Simulation summary

formula	space group	case	method	remark	result
Be2(BO3)F	R-3c	-	DFT (r2SCAN)	-	shear modulus G 57.0 GPa; Young's modulus E 149 GPa; Poisson coefficient 0.31; mass density 2.24 g/cm³; bulk modulus 121 GPa; Ranganathan–Ostoja-Starzewski anisotropy index 4.9
amorphous Ga41In31Ge15Sn13 oxide	-	-	r²SCAN+rVV10	a learned potential made the glass	harmonic vibrational heat capacity per unit mass at 100 K 0.180 J/g·K; harmonic vibrational heat capacity per unit mass at 150 K 0.267 J/g·K; harmonic vibrational heat capacity per unit mass at 200 K 0.335 J/g·K; harmonic vibrational heat capacity per unit mass at 250 K 0.386 J/g·K; harmonic vibrational heat capacity per unit mass at room temperature 0.424 J/g·K; harmonic vibrational heat capacity per unit mass at 400 K 0.473 J/g·K
Rb2CdFeCl6	C2/m	-	r²SCAN+U+rVV10	-	energy above the ground-state hull 14 meV atom⁻¹; mass density 3.49 g/cm³
HfTi3P4	P3m1	-	DFT (r2SCAN)	-	shear modulus G 95.8 GPa; Young's modulus E 236 GPa; Poisson coefficient 0.23; mass density 5.74 g/cm³; bulk modulus 145 GPa; Ranganathan–Ostoja-Starzewski anisotropy index 0.48
BaNiAl9	P63/mmc	-	DFT (r2SCAN)	-	resistivity–mean free path product along the worst axis 18.4 ×10⁻¹⁶ Ω m²
Rh5CuIn4	P4/mmm	-	DFT (r2SCAN)	-	plasma frequency ωp 3.75 eV; r.m.s. Fermi speed 4.55 ×10⁵ m/s; λ × ρ0 18.5 ×10⁻¹⁶ Ω m²; plasma frequency along the direction where it is lowest 2.87 eV; maximum Drude plasma frequency 4.13 eV; resistivity × MFP along the best axis 15.3 ×10⁻¹⁶ Ω m²
TiPdZn	P63/mmc	-	DFT (r2SCAN)	-	width of the hyperbolic frequency range 0.00 eV; absorptive part ε2 of the interband dielectric function averaged from 800 to 2500 nm 43
InGaSb2 (0 1 0) surface	Pmc21	-	r²SCAN+rVV10	-	surface energy per unit area 0.5 J/m2
zinc blende beryllium sulfide	-	-	DFT (r2SCAN)	-	average sound velocity vm 5.98 km s⁻¹; maximum sound velocity over all directions 9.51 km s⁻¹; minimum acoustic velocity v_min over all propagation directions 4.62 km s⁻¹; longitudinal acoustic impedance of the polycrystalline aggregate 21.2 MRayl; Cahill minimum thermal conductivity κ_min at room temperature 1.36 W/(m·K)
Y3SbO7	Cmcm	-	DFT (r2SCAN)	-	mass density 5.71 g/cm³; energy relative to the most stable decomposition products -53 meV atom⁻¹; cohesive energy of the solid 6.39 eV/atom
NaOsH2Br8	C2/m	-	r²SCAN+rVV10 shifted to the HSE06 gap	-	calculated absorption threshold measured from the band-gap energy 0.07 eV; direct-transition absorption onset at α = 10 × 10⁴ cm⁻¹ 1.86 eV; α_direct at λ = 589 nm 22 per μm; photovoltaic efficiency limit of a 0.5 μm film from direct optical transitions 27.8 %
sodium metasilicate	Cmc21	-	DFT (r2SCAN)	-	ferroelectric switching barrier (upper bound) 162 meV atom⁻¹; upper limit on the depth of the polar energy well 162 meV atom⁻¹; upper limit of the intrinsic coercive field 69.1 MV/cm; excess energy of the non-polar reference phase over the polar crystal 162 meV atom⁻¹
YScCu2	P4/mmm	(110) surface, 7.0 Å film	hybrid DFT (HSE06)	doubtful: it includes the strain energy of another functional's geometry	surface energy per unit area 1.2 J/m2
Ag3CuY4Te8	P-4	-	B1WC	-	calculated lowest direct bandgap 2.590 eV
wurtzite zinc oxide	-	defect pair of aluminum at the zinc position and sodium at the zinc position	hybrid DFT (HSE06)	a level of Na_Zn may be missing	association energy (isolated defects minus complex) for Al_Zn⁺ + Na_Zn⁻ → (Al_Zn–Na_Zn)⁰ 0.60 eV
Sc11Cu4In9	Cmmm	-	DFT (r2SCAN)	-	E_form -0.5 eV/atom
Y4PtAg	F-43m	-	DFT (r2SCAN)	-	stiffness coefficient c11 103 GPa; stiffness coefficient c12 44.9 GPa; stiffness coefficient c44 25.2 GPa
Fm-3m HoTe(100) on Ia-3d Y3Al5O12(100)	-	-	r²SCAN+rVV10	this method failed a lab check: work of separation	work of separation W_sep 1.15 J/m2
ScRh3C	Pm-3m	-	DFT (r2SCAN)	-	average vibrational frequency of the scandium atoms 187 cm-1; average vibrational frequency of the rhodium atoms 141 cm-1; average vibrational frequency of the carbon atoms 520 cm-1
nickel disilicide/Ga2AsP (110) stack	-	-	r²SCAN with HSE06 band edges	this method failed a lab check: a barrier's change between two contacts on one III–V crystal; this method failed a lab check: a barrier's change between two nitrides or other such compounds on Si or Ge	electron barrier height 1.08 eV; hole barrier height 0.73 eV
ZnCoF6	P-31c	-	hybrid DFT (HSE06)	-	maximum absolute local magnetic moment on Co (atomic-sphere integration) 0.93 μB
Sr6ZnTc2O12	C2/m	-	DFT (r2SCAN)	-	mean net atomic charge of Sr from Bader analysis 1.60 e; mean net atomic charge of Zn from Bader analysis 1.37 e; mean net atomic charge of Tc from Bader analysis 2.29 e; mean net atomic charge of O from Bader analysis -1.30 e
Nd3S2Br5	Pnma	ruthenium at the neodymium position	the study of a defect in HSE06 (with r²SCAN+rVV10's lattice and size correction)	4f levels left out	HSE06 donor charge transition level below the conduction band minimum 2.85 eV; acceptor transition level of the defect above the valence band maximum (HSE06) 1.81 eV; HSE06-calculated depth ΔE of the deepest defect level from the closer of Ec and Ev 1.81 eV
6H-silicon carbide (10-10) surface	P63mc	top layer SiC, then SiC	DFT (r2SCAN)	-	height of occupied surface states above the valence-band maximum (VBM) 1.09 eV; lowest empty surface level below the bottom of the conduction band 1.18 eV; isotropic surface stress f (tensile positive) -1.4 N/m
Na2Ba2UO2S4	P-1	-	DFT (r2SCAN)	-	Fröhlich coupling constant α for holes 4.69; binding energy of the hole polaron 151 meV; mean LO phonon frequency ωLO 30 meV
calcium ferrite-type magnesium aluminate	-	n-type carriers	r²SCAN + spin-orbit coupling	-	600 K Seebeck coefficient when doped to 1e+18 carriers per cubic centimeter -463 μV/K; 600 K Seebeck coefficient when doped to 1e+19 carriers per cubic centimeter -269 μV/K; 600 K Seebeck coefficient when doped to 1e+20 carriers per cubic centimeter -102 μV/K
Co2Ni2GeSi	P4/mmm	-	MACE-MPA-0 (machine-learned potential)	-	average volume per atom 13 Å3/atom
Y8PdGe3Te4	R-3m	-	r²SCAN+rVV10	-	DOS at EF with SOC 0.42 per eV per atom
WRh2	Fmmm	-	r²SCAN+SOC	-	DOS near EF (about ±0.4 eV) 0.746 states/eV per atom
yttrium platinum antimonide	F-43m	platinum vacancy, under the most favorable growth conditions for the defect	r²SCAN with HSE06 band edges	-	formation energy (EF = Eg/2) 0.46 eV
NiIn3O6	P-1	-	r²SCAN+U	-	mass density 6.89 g/cm³; energy relative to the most stable decomposition products 78 meV atom⁻¹; DOS at EF 0.06 per eV per atom
InGaZnO4	P2/m	Li on Zn's site next to a vacancy of Zn, an ordered alloy	DFT (r2SCAN)	-	(3-/2-) CTL above the VBM 0.94 eV